First-principles data

DFT (r2SCAN) gives Nb2TiC2 (space group R-3m) a conventional cell volume (hexagonal axes) of 187.9 Å³, a number of atoms in the cell of 15 and a volume per atom of 12.53 Å³.
rev-vdW-DF2 gives TeP2O6F2 (space group P-3) a conventional cell volume (11 atoms) of 158.4 Å³.
DFT (r2SCAN) predicts that CrCuSe2 (space group R3m) has a conventional cell volume (hexagonal axes) of 229.1 Å³ and a number of formula units Z of 3.
DFT (r2SCAN) gives AcMgCsF6 (space group Imma) a conventional cell volume of 649.1 Å³, a number of formula units Z of 4 and a volume per atom of 18.03 Å³.
rVV10 predicts that cubic perovskite CaRbF3 has a conventional cell volume (Z = 1) of 89.05 Å³.
MACE-MPA-0 (machine-learned potential) predicts that CdS (space group R3m) has a conventional cell volume (hexagonal axes, 30 atoms) of 789.6 Å³.
DFT (r2SCAN) predicts that W2V2Ba6O17 (space group P63/mmc) has a conventional cell volume (Z = 2) of 834.3 Å³.
HSEsol gives HfZrNi4 (space group F-43m) a conventional cell volume of 318.8 Å³ and a number of formula units Z of 4.
DFT-PBE predicts that SnPbSeTe (space group R3m) has a conventional cell volume (hexagonal axes) of 383.8 Å³ and a number of atoms in the cell of 12.
PET-OMat-S (machine-learned potential) predicts that AlIn7As3Sb5 (space group P3m1) has a conventional cell volume of 529.9 Å³ and a number of formula units Z of 1.
PET-MAD-S 1.6 (machine-learned potential) gives L10 IrV (space group P4/mmm) a conventional cell volume (Z = 1) of 27.35 Å³.
PBEsol+D3(BJ)-ATM gives BeCdO2 (space group I-42d) a conventional cell volume (16 atoms) of 162.3 Å³.
DFT (r2SCAN) predicts that K2Te2S (space group Cc) has a conventional cell volume of 686.8 Å³ and a number of atoms in the cell of 20.
MACE-MPA-0 (machine-learned potential) predicts that SnPbSi6 (space group P-42m) has a conventional cell volume of 195.6 Å³ and a number of atoms in the cell of 8.
r2SCAN+rVV10 gives HgZnTe2 (space group Cm) a conventional cell volume (16 atoms) of 499.0 Å³.
PET-OMat-S (machine-learned potential) predicts that isoferroplatinum (Pt3Fe) (remark: not the ground state) has a conventional cell volume of 59.62 Å³, a number of formula units Z of 1 and a volume per atom of 14.91 Å³.
TPSS gives AlSb (space group P63/mmc) a conventional cell volume of 93.82 Å³, a number of atoms in the cell of 4 and a volume per atom of 23.46 Å³.
rev-vdW-DF2 gives As8SeS5Te6 (space group Pm) a conventional cell volume of 492.6 Å³ and a number of formula units Z of 1.
DFT (r2SCAN) gives AlCuI4 (space group I-4) a conventional cell volume of 454.2 Å³ and a number of formula units Z of 2.
r2SCAN+rVV10 predicts that Sn5GeSb4 (space group I4/mmm) has a conventional cell volume of 549.8 Å³ and a number of formula units Z of 2.
PBE+D3(BJ) predicts that Mo3ReS8 (space group P-6m2) has a conventional cell volume of 206.0 Å³ and a number of atoms in the cell of 12.
DFT (r2SCAN) gives OsAsSe (space group P21/c) a conventional cell volume of 214.0 Å³, a number of formula units Z of 4 and a volume per atom of 17.83 Å³.
SevenNet-0 (machine-learned potential) gives BiAsO4 (space group I-4) a conventional cell volume of 299.4 Å³ and a number of atoms in the cell of 12.
hybrid DFT (HSE06) predicts that LiTlC4N4 (space group P-43m) has a conventional cell volume of 236.7 Å³, a number of formula units Z of 1 and a volume per atom of 23.67 Å³.